| crystal | symmetry | theory | remark | result |
|---|---|---|---|---|
| FeW3 | Fm-3m | GGA-PBEsol | - | unit-cell volume (Z = 4) 233.7 Å³ |
| BaSr4La4 | I4/mmm, tetragonal | HSE12s | - | unit-cell volume (18 atoms) 865.3 Å³; volume per atom 48.07 Å³ |
| Ga2B3 | Cmmm | r²SCAN | - | unit-cell volume (10 atoms) 128.6 Å³ |
| WS3 | P4/ncc, tetragonal | rev-vdW-DF2 | - | unit-cell volume 387.7 Å³; number of atoms in the cell 16 |
| NaScO2 | I4_1/amd, tetragonal | vdW-DF3-opt1 | - | unit-cell volume (Z = 4) 179.5 Å³ |
| TaNb3Ru6 | P2_1/m, monoclinic | r²SCAN | - | unit-cell volume (20 atoms) 308.8 Å³ |
| IrWO5 | Amm2, orthorhombic | HSE06 | - | unit-cell volume (Z = 2) 179.9 Å³ |
| Ti2RuRhCo2Al2 | P-4m2, tetragonal | PET-OMat-S (machine-learned potential) | - | unit-cell volume (8 atoms) 106.1 Å³; volume per atom 13.27 Å³ |
| CePd2P2 | I4/mmm | r²SCAN | - | unit-cell volume (Z = 2) 171.6 Å³; volume per atom 17.16 Å³ |
| HfTiO4 | P2_1/c, monoclinic | r²SCAN | - | unit-cell volume (24 atoms) 269.3 Å³ |
| InGa3Sb4 | Amm2, orthorhombic | r²SCAN | - | unit-cell volume (16 atoms) 486.9 Å³ |
| Zr2Zn3Ga | Pmm2, orthorhombic | SG4 | - | unit-cell volume (Z = 1) 100.4 Å³ |
| Ga4NPAs2 | Pm | MACE-MPA-0 (machine-learned potential) | - | unit-cell volume (Z = 1) 157.4 Å³ |
| CoPt6In | P4/mmm, tetragonal | LDA | not the ground state | unit-cell volume 117.3 Å³; number of atoms in the cell 8 |
| Sc4N3 | Pm-3m, cubic | PET-MAD-S 1.6 (machine-learned potential) | - | unit-cell volume (7 atoms) 90.49 Å³ |
| SrCo4RhP2 | Immm | r²SCAN | - | unit-cell volume (16 atoms) 220.2 Å³ |
| PbPtWO6 | P312 | HSE06 | - | unit-cell volume 127.8 Å³; number of formula units Z 1 |
| K2ScAlO4 | I-4, tetragonal | r²SCAN | - | unit-cell volume (16 atoms) 256.6 Å³; volume per atom 16.04 Å³ |
| AgSn2 | R-3m | r²SCAN | - | unit-cell volume (hexagonal axes, 9 atoms) 230.2 Å³ |
| In3GaSe4Te4 | P1, triclinic | r²SCAN | - | unit-cell volume (12 atoms) 368.9 Å³; volume per atom 30.74 Å³ |
| Ni4Al | I4/m, tetragonal | GGA-PBEsol | - | unit-cell volume 108.1 Å³; number of atoms in the cell 10 |
| HgGeO3 | R-3c | r²SCAN | - | unit-cell volume (hexagonal axes) 322.1 Å³; number of formula units Z 6 |
| Si4As3NO2 | P1 | GGA-PBEsol | - | unit-cell volume 178.1 Å³; number of atoms in the cell 10 |
| Mg3In | P63/mmc | SCAN | - | unit-cell volume (Z = 2) 175.2 Å³; volume per atom 21.90 Å³ |